Te₃SeO₈ [P-1]; r2SCAN+rVV10; bulk modulus: 44 GPa
Sr2Np2O7 [P21/m]; DFT-r2SCAN; magnitude of the spin contribution to the neptunium magnetic moment in the presence of SOC: 1.56 μB
AgAlTe₁.₇₉₂S₀.₂₀₈ [I-42d], statistically disordered mixed crystal; DFT-HSE06; theoretical fundamental gap including spin–orbit effects: 1.91 eV; theoretical bandgap bowing coefficient b: 2.01 eV; SOC-corrected bandgap bowing parameter: 1.92 eV
Sc₁₂HfIn₃ [P4/mmm]; DFT-r2SCAN; volume per atom: 23.4 Å^3/atom
amorphous SiO₂/largely crystalline HfO₂ with a mixed oxide layer of 75% Ce and 25% Ta; DFT-r2SCAN (remark: a learned potential made the glass); Vt shift: -0.373 V; thickness increase: 3.074 angstrom; E_form per cation w.r.t. crystalline oxide: 0.392 eV
BaTe [Pm-3m]; r2SCAN+rVV10; mean phonon frequency ⟨ω⟩ for Ba atoms: 68 cm^-1; mean phonon frequency ⟨ω⟩ for Te atoms: 80 cm^-1
C₂H₈CdCl₃N [P2₁/c]; r2SCAN+rVV10; volume per atom: 12.2 Å^3/atom
CuVO2 [R-3m]; DFT-HSE06; theoretical band-gap energy: 1.76 eV
La₄PdGa [C2/c]; DFT-r2SCAN; Ga 4s electron count per atom (filled states): 1.2; band center ε_4s − EF of occupied Ga states: -5.83 eV; Ga 4p electron count per atom (filled states): 2.1; band center ε_4p − EF of occupied Ga states: -1.27 eV
Nb₀.₅Sb₁.₅O₅ [C2/c], statistically disordered mixed crystal; DFT-r2SCAN; ΔHf: -1.79 eV per atom
ZrTiAg [I4mm], -2% uniaxial deformation along [100]; TM; volume per atom: 18.7 Å^3/atom
Ca3Si4 [P63/m]; DFT-r2SCAN; mn* parallel to the (001) plane: 1.9 m0; electron effective mass along c: 4.2 m0
CoIr5 [P-62m]; DFT-r2SCAN; closest Co–Ir contact distance: 2.67 angstrom; closest Ir–Ir contact distance: 2.67 angstrom
HfMoGe [Pnma]; DFT-PBEsol; ΔHf: -0.60 eV per atom
ordered MgPbS₀.₅Se₁.₅ [P3m1]; DFT-HSE06; theoretical minimum direct band gap: 2.232 eV
rhombohedral InSe(0001) on a KCuO₂(010) substrate; r2SCAN+rVV10 with HSE06 band edges; band offset VBM(InSe) − VBM(KCuO₂): -0.25 eV; band offset CBM(InSe) − CBM(KCuO₂): -2.07 eV
Rb₂Au₃In [Pmma]; DFT-r2SCAN; bulk modulus: 36 GPa
RbRaF6 [Pm-3], +2% uniaxial strain along [001], other dimensions held; DFT-PBEsol (remark: without LO-TO splitting); highest-frequency Γ mode without LO–TO splitting: 341 cm^-1
Cu₂HgSnSeS₃ [Cm], V_{S} defect, Wyckoff position 2a at (0.89, 0, 0.77), chemical potentials most favourable to the defect; r2SCAN with HSE06 band edges; formation energy with the Fermi level at midgap: 0.60 eV
Mn₃P [I-4]; DFT-r2SCAN; density of states at the Fermi level: 0.60 per eV per atom
LaBiO₄ [C2/c]; M06-SX; theoretical minimum direct band gap: 3.181 eV
AlN [F-43m], C_{N} defect; r2SCAN with HSE06 band edges; acceptor ionization energy (0/-): 2.09 eV; acceptor level (0/-) below Ec: 2.46 eV
BaMg₄Zn [Pmma]; DFT-r2SCAN; Ba 5p electron count per atom (filled states): 6.0; band center ε_5p − EF of occupied Ba states: -13.96 eV; Zn 3d electron count per atom (filled states): 10; band center ε_3d − EF of occupied Zn states: -7.37 eV
BeGeSbP [Cc], temperature: 300, grain: 20; Boltzmann equation in PET-MAD, on a structure that the potential relaxed and DFT didn't; κl,avg (grain size 20 nm, 300 K, MLIP-BTE): 3.19 W/(m·K)